DFT results

At the derived from diffusion Monte Carlo on cohesion (with LDA's fixed nodes) and from the RPA on formation and cohesion (on r²SCAN's orbitals) level, BaSi6ON8 (Imm2, No. 44) shows a RPA underbinding in the cohesive energy of 0.27 eV atom⁻¹.

At the derived from diffusion Monte Carlo on cohesion (with LDA's fixed nodes) and from the RPA on formation and cohesion (on r²SCAN's orbitals) level, orthorhombic Sb2Se3 shows a RPA underbinding in the cohesive energy of 0.01 eV atom⁻¹.

According to derived from diffusion Monte Carlo on cohesion (with LDA's fixed nodes) and from the RPA on formation and cohesion (on r²SCAN's orbitals), antifluorite Na2Se has a RPA underbinding in the cohesive energy of 0.10 eV atom⁻¹.